We ran r2SCAN+U on lithium iron oxide (Li<sub>5</sub>Fe<sub>3</sub>O<sub>8</sub>) [F222] and found that its electronic DOS g(E<sub>F</sub>) is 0.079 per eV per atom.
We ran r2SCAN meta-GGA on NbO2 [I41/amd] and found that its electronic DOS g(E<sub>F</sub>) is 0.239 per eV per atom.
When TiPd<sub>2</sub>Pt intermetallic [I4/mmm] is calculated with r2SCAN meta-GGA, the electronic DOS g(E<sub>F</sub>) is 0.28 per eV per atom.